Simulation summary

1. Zn2CdMgTe4 [I-42m]: r2SCAN meta-GGA rms displacement along one axis (Te, 0 K) 4.1 pm, rms displacement along one axis (Te, 300 K) 11.4 pm
2. SiO2 [I-42d]: r2SCAN meta-GGA rms displacement along one axis (O, 0 K) 6.0 pm, rms displacement along one axis (O, 300 K) 10.6 pm, rms displacement along one axis (Si, 0 K) 4.3 pm, rms displacement along one axis (Si, 300 K) 7.9 pm
3. B-Nb2O5 [C2/c]: r2SCAN meta-GGA rms displacement along one axis (O, 0 K) 5.6 pm, rms displacement along one axis (O, 300 K) 8.3 pm, rms displacement along one axis (Nb, 0 K) 3.3 pm, rms displacement along one axis (Nb, 300 K) 6.6 pm
4. rutile germanium(IV) oxide: r2SCAN meta-GGA rms displacement along one axis (O, 0 K) 4.8 pm, rms displacement along one axis (O, 300 K) 6.1 pm, rms displacement along one axis (Ge, 0 K) 3.1 pm, rms displacement along one axis (Ge, 300 K) 4.9 pm
5. ordered Mg0.75Cd0.25Te [P-4m2]: r2SCAN meta-GGA rms displacement along one axis (Mg, 0 K) 6.3 pm, rms displacement along one axis (Mg, 300 K) 13.9 pm, rms displacement along one axis (Cd, 0 K) 4.8 pm, rms displacement along one axis (Cd, 300 K) 15.0 pm, rms displacement along one axis (Te, 0 K) 4.4 pm, rms displacement along one axis (Te, 300 K) 12.7 pm